Calculated properties

Compound & Space group & Case & Theory & Semilocal electron affinity χ = E$_{vac}$ − E$_C$ [eV] & Surface ionisation energy I at the semilocal level [eV] \\
\hline
Cr2Ge3O12 & P21/c & (100) surface & r2SCAN+rVV10 & 7.40 & 8.16 \\